First-principles data

formula; space group; functional; result
Y5N; R-3m; r2SCAN, harmonic; "phonon cutoff frequency from r2SCAN 384 cm-1; r2SCAN frequency of the softest cell-doubling mode (imaginary shown as negative) 19 cm-1; r2SCAN upper-to-lower edge frequency ratio of the lowest phonon band gap (1 if no gap) 1.076"
Y4Zn3In; R-3m; r2SCAN, harmonic; "phonon cutoff frequency from r2SCAN 188 cm-1; r2SCAN frequency of the softest cell-doubling mode (imaginary shown as negative) 44 cm-1; r2SCAN first phonon gap ω_top/ω_bottom (no gap = 1) 1; square root of the one-axis MSD of zinc atoms at 0 K calculated with the r²SCAN functional 0.0523 Å; centroid of the Zn-projected phonon DOS calculated with r2SCAN 105 cm-1; r²SCAN average force constant of zinc 46 N/m"
Y2Pt8B; Amm2, #38; r2SCAN, harmonic; "phonon cutoff frequency from r2SCAN 647 cm-1; r2SCAN frequency of the softest cell-doubling mode (imaginary shown as negative) 24 cm-1; r2SCAN first phonon gap ω_top/ω_bottom (no gap = 1) 2.12; square root of the one-axis MSD of platinum atoms at 0 K calculated with the r²SCAN functional 0.03115 Å; r²SCAN average force constant of platinum 202 N/m; square root of the one-axis MSD of platinum atoms at 298 K calculated with the r²SCAN functional 0.081 Å"